Task: estimate the HSE06 with spin–orbit coupling result for hole-type charge carriers in triclinic ZnGa2Te3S [P1, no. 1].
Answer: thermoelectric power at 300 K and a carrier density of 1e+18 cm⁻³ 414 μV/K, thermoelectric power at 300 K and a carrier density of 1e+19 cm⁻³ 227 μV/K, thermoelectric power at 300 K and a carrier density of 1e+20 cm⁻³ 98 μV/K and thermoelectric power at 300 K and a carrier density of 1e+21 cm⁻³ 53 μV/K

Task: estimate the rMS-RPBEl result for trigonal MnP2Se2 [P-3m1, no. 164].
Answer: total magnetic moment per atom 0.48 μB/atom

Q: What does r2SCAN meta-GGA give for tetragonal SrScB12 [P4/mmm, no. 123]?
A: The formation energy per atom is -0.39 eV/atom.

Task: estimate the r2SCAN meta-GGA result for hexagonal TiTaGaC [P-6m2, no. 187].
Answer: Ga 4p orbital occupancy per atom 2.3, occupied Ga 4p band centre relative to EF -3.09 eV, C 2p orbital occupancy per atom 3.3 and occupied C 2p band centre relative to EF -4.40 eV

Q: What does r2SCAN meta-GGA give for a V_Al^0 center in cubic Y3AlN [Pm-3m, no. 221] (Al-rich chemical potentials)?
A: The formation energy is 4.01 eV.

Q: What does r2SCAN meta-GGA give for rhombohedral YSc(BO3)2 [R-3, no. 148] (temperature: 300 K)?
A: The median free path ℓ of the phonons that carry heat is 35 nm, the median velocity of the phonons responsible for heat conduction is 3.9 km s⁻¹ and the median lifetime of the phonons responsible for heat conduction is 8.0 ps.

Q: What does r2SCAN meta-GGA give for monoclinic Mn2ScSe3 [C2/m, no. 12]?
A: The spin polarisation P(EF) is 2 %.

Q: What does r2SCAN meta-GGA give for monoclinic Sr2SiO4 [P2_1/m, no. 11] (at 4 GPa) (remark: without LO-TO splitting)?
A: The highest phonon wavenumber at q = 0 (without LO–TO splitting) is 950 cm^-1.

Q: What does r2SCAN meta-GGA give for CaZnO2 [R-3m]?
A: The average electron effective mass is 0.55 m0.

Q: What does r2SCAN meta-GGA give for cubic ScAgCuIn [F-43m, no. 216] (+1% equibiaxial strain in (001)) (remark: without LO-TO splitting)?
A: The highest phonon wavenumber at q = 0 (without LO–TO splitting) is 215 cm^-1.

Task: estimate the r2SCAN meta-GGA result for melt-quenched amorphous tungsten-silicon (44 at.% W and 56 at.% Si) (remark: a learned potential made the glass; not converged).
Answer: thermopower at 300 K -0.3 μV/K

Task: estimate the r2SCAN meta-GGA result for an Au_Pt^0 center in tetragonal PtAu4 [I4/m, no. 87] (30-atom supercell).
Answer: electronic density of states near the Fermi level (within about 0.4 eV) 0.310 states/eV per atom